First-principles data

## Ta3V2Ru (space group #123)
DFT (r2SCAN) results
energy above the hull (EAH): 56 meV per atom
cohesive energy Ec: 6.82 eV per atom
electronic DOS g(EF): 0.87 per eV per atom
bare Sommerfeld coefficient: 12.36 mJ/(mol K²)
density: 13.23 g/cm3
E_form (SOC): -0.238 eV per atom